DFT results

With GFN1-xTB (tight binding), we obtain for PbSi4C3Ge2 [R3m, #160] a unit cell volume (hexagonal axes, Z = 3) of 483.2 Å³ and a volume per atom of 16.11 Å³.
Calculations on Bi3Mn2SbSeS7 [P21/m, #11] with r²SCAN+rVV10 yield a unit cell volume of 644.0 Å³ and a number of formula units Z of 2.
Calculations on AlAg [R-3m, #166] with PBEsol yield a volume of the conventional unit cell (hexagonal axes, 6 atoms) of 97.23 Å³.
With PBEsol, we obtain for Al3PAsSb [P3m1, #156] a unit cell volume of 144.3 Å³, a number of formula units Z of 1 and a volume per atom of 24.06 Å³.
With PET-OMAD-S+D3(BJ) (machine-learned potential), we obtain for Hg2SSe [P3m1, #156] a unit cell volume of 418.7 Å³, a number of formula units Z of 4 and a volume per atom of 26.17 Å³.
Calculations on AgCu [Amm2] with PBEsol yield a cell volume (Z = 6) of 193.3 Å³ and a volume per atom of 16.11 Å³.
Calculations on C6H4Br2O2Se [Pc, #7] with CHGNet 0.3.0+D3(BJ) (machine-learned potential) yield a unit-cell volume of 405.9 Å³ and a number of formula units Z of 2.
With PBE+U, we obtain for TlNiHf2F11 [P-1, #2] a cell volume of 224.4 Å³ and a number of formula units Z of 1.
With PBEsol, we obtain for VIrBe4 [F-43m] a volume of the conventional unit cell (Z = 4) of 223.0 Å³ and a volume per atom of 9.290 Å³.
With r2SCAN, we obtain for Cu3AsS4 [Pmc21, #26] a unit cell volume (Z = 2) of 291.8 Å³.
With r2SCAN, we obtain for LiSiBO4 [P3121, #152] a unit-cell volume of 208.3 Å³ and a number of atoms in the cell of 21.
Calculations on Mg2Rh2P [P4/mbm, #127] with r2SCAN yield a volume of the unit cell of 157.2 Å³ and a number of atoms in the cell of 10.
With PET-OMat-S (machine-learned potential), we obtain for ordered Mg0.25Hg0.75Te [P-43m, #215] a unit cell volume of 290.4 Å³, a number of atoms in the cell of 8 and a volume per atom of 36.31 Å³.
With r2SCAN, we obtain for K3In2Br5 [I4/mmm, #139] a unit cell volume (20 atoms) of 723.6 Å³.
Calculations on Ti2TaCu6 [P6/mmm, #191] with PBEsol yield a unit cell volume of 117.0 Å³ and a number of formula units Z of 1.
Calculations on Ta4GaGeC2 [P-6m2, #187] with SevenNet-l3i5 (machine-learned potential) yield a unit cell volume of 115.5 Å³ and a number of atoms in the cell of 8.